DFT results

| compound | space group | method | result |
|---|---|---|---|
| Ni₉Sn | Cmmm, No. 65 | r²SCAN | conventional cell volume (Z = 2) 227.2 Å³ |
| carbon | R-3m, No. 166 | GFN1-xTB (tight binding) | volume of the unit cell (hexagonal axes) 103.3 Å³; number of atoms in the cell 12; volume per atom 8.605 Å³ |
| FeNiBP | Pm | GGA-PBEsol | cell volume 75.53 Å³; number of atoms in the cell 8 |
| Co₄PtNi₂ | R3m, No. 160 | MACE-MPA-0 (machine-learned potential) | unit cell volume (hexagonal axes) 250.2 Å³; number of formula units Z 3 |